Simulation summary

LaPtZn (space group P-62m) was studied in r²SCAN, where its interband contribution to ε2 at 0.5 eV equals 88, its interband contribution to ε2 at 0.75 eV equals 51, its interband contribution to ε2 at 1 eV equals 36, its interband contribution to ε2 at 1.25 eV equals 24, its interband contribution to ε2 at 1.5 eV equals 21 and its interband contribution to ε2 at 2 eV equals 18.
Y₂CF (space group P2/m, monoclinic) was studied in r²SCAN, where its elastic stiffness C44 equals 66.8 GPa, its elastic stiffness C55 equals 51.0 GPa, its elastic stiffness C66 equals 39.4 GPa, its elastic stiffness C15 equals -1.2 GPa, its elastic stiffness C25 equals -0.8 GPa and its elastic stiffness C35 equals -4.9 GPa.
Within HSE06, ZrW₂MoSi₄ (space group C2/m, monoclinic) is found to have a theoretical band gap Eg of 0.0 eV.
Na₆WP₄ (space group P6₃mc, hexagonal) was studied in r²SCAN, where its bulk/shear modulus ratio equals 1.90, its longitudinal acoustic velocity equals 4.35 km s⁻¹, its transverse sound velocity equals 2.42 km s⁻¹, its mean sound velocity vm equals 2.69 km s⁻¹, its Debye characteristic temperature equals 280 K and its minimum phonon thermal conductivity equals 0.62 W/m-K.
Within r2SCANh, InTe (space group Fm-3m) (remark: without LO-TO splitting) is found to have a highest optical phonon frequency at Γ of 81 cm⁻¹.
Within r²SCAN, Sr₂BiMnS₅ (space group Cmc2₁, orthorhombic) is found to have a magnetic moment of 0.0 Bohr magnetons per atom.
Within r2SCAN+rVV10, Ga2SnSb (space group I-42d) is found to have a worst-axis resistivity scaling figure of merit ρ0 × λ of 19.9 ×10⁻¹⁶ Ω m².
Measurements on GeAs2Te4 (R-3m) find a density of 6.26 g/cm³ (trigonal, X-ray density). Within HSE06+D3, GeAs₂Te₄ (space group R3̄m, rhombohedral) is found to have a theoretical min. direct gap of 0.37 eV and a crystal density of 6.70 g/cm3.
TiPdCuZn (space group F4̄3m, cubic) was studied in r²SCAN, where its dNN(Pd–Zn) equals 2.63 angstrom, its dNN(Ti–Cu) equals 2.63 angstrom and its dNN(Ti–Pd) equals 2.63 angstrom.
Within r²SCAN, V₅Zn (space group C2/m, monoclinic) is found to have an intensity reflection coefficient at 450 nm of 55 %, an intensity reflection coefficient at 550 nm of 55 %, an intensity reflection coefficient at 633 nm of 59 % and an intensity reflection coefficient at 650 nm of 60 %.
Within r2SCAN+rVV10, an orthorhombic Co₂Si(101)/β-YSF(0001) stack is found to have a shortest film–substrate distance of 1.72 angstrom and an interface dipole potential step ΔV of -0.50 eV.
Mn substituting for Ru (site 1 of 2) in TiTaRu2 (space group Cmmm) (1 in 12) was studied in PBEsol, where its D(E) averaged from about 0.4 eV below to about 0.4 eV above EF equals 0.911 states/eV per atom.
SrAu₂Ga₂ (space group I4/mmm, tetragonal) was studied in r²SCAN, where its modulus of the gallium nuclear quadrupole coupling e²Qq/h equals 3.60 MHz and its highest ν_NQR(Ga) equals 1.80 MHz.
Within r²SCAN, Ta₅B₆ on a diamond(111) substrate is found to have an areal energy density of the interface of 3.09 J/m^2.
Within r²SCAN, GdMg₃ (space group Fm3̄m, cubic) is found to have a logarithmic volume derivative of the magnetic moment of 0.11 and a K of 41.3 GPa.
CsUOBr₄ (space group C2/m, monoclinic) was studied in r2SCAN+rVV10, where its 5p-projected electron count per Cs site in the occupied bands equals 6.0, its centre of gravity of the occupied Cs 5p states with respect to the top of the valence band equals -7.19 eV, its 6d-projected electron count per U site in the occupied bands equals 1.8, its centre of gravity of the occupied U 6d states with respect to the top of the valence band equals -3.17 eV, its 5f-projected electron count per U site in the occupied bands equals 2.7 and its centre of gravity of the occupied U 5f states with respect to the top of the valence band equals -1.32 eV.
CdGa₄Sb₄S (space group R3m, rhombohedral) was studied in r2SCAN+SOC (remark: The undoped crystal's own electrons and holes change the coefficient by 10 μV/K or more up to 10¹⁸ per cm³ at 600 K and up to 10¹⁹ at 900 K, and the second set's often at heavier doping and lower temperature too. Those values, of which some even have their sign reversed, hang on the gap, and on giving electrons and holes the same relaxation time. r2SCAN usually makes a gap too narrow. HSE06 gives these bands a gap of 0.55 eV), where its Seebeck coefficient at zero doping and T = 300 K equals -142 μV K⁻¹, its Seebeck coefficient at zero doping and T = 600 K equals -94 μV K⁻¹ and its Seebeck coefficient at zero doping and T = 900 K equals -96 μV K⁻¹.
Within r2SCAN+rVV10 with HSE06 band edges, the Cd vacancy (V(Cd)) in HgCdTe₂ (space group P3m1, trigonal) (remark: further charges may be stable) is found to have a (-1/+2) CTL above the VBM of 0.12 eV, a (-1/+2) CTL below the CBM of 0.49 eV, a (-2/-1) CTL above the VBM of 0.17 eV and a (-2/-1) CTL below the CBM of 0.44 eV.
Within GW (G₀W₀@r2SCAN), chalcopyrite CuGaTe₂ is found to have a quasiparticle renormalization factor Z at the VBM of 0.73 and a quasiparticle weight at the conduction band minimum of 0.77.
AgSO₄·H₂O (space group P1̄, triclinic) was studied in r2SCAN+rVV10, where its convex hull distance ΔE_hull equals 0.0 meV atom⁻¹, its cohesive energy Ec equals 3.87 eV per atom and its crystal density equals 3.79 g/cm3.
BiS₂ (space group P2₁, monoclinic) was studied in r2SCAN+rVV10, where its switching energy barrier ΔE (upper limit) equals 8.4 meV atom⁻¹, its potential-well depth of the polar phase (upper limit) equals 8.4 meV atom⁻¹, its upper limit of the intrinsic coercive field equals 22.2 MV/cm and its energy of the nonpolar reference structure relative to the polar phase equals 8.4 meV atom⁻¹.
Within HSE06, hexagonal InFeO₃ (at 3 GPa) (remark: not the ground state) is found to have a lowest Γ-point phonon frequency excluding acoustic modes (imaginary reported as negative) of 80.99 cm⁻¹.
Within r2SCAN+rVV10, Ge3H (space group R-3m) is found to have a convex hull distance ΔE_hull of 73 meV atom⁻¹, a cohesive energy Ec of 3.56 eV per atom and a crystal density of 4.68 g/cm3.
Within r²SCAN, La3IrSn3Ge2 (space group P-62m) is found to have a 4p-projected electron count per Ge site in the occupied bands of 2.7 and a band center ε_4p − EF of occupied Ge states of -2.51 eV.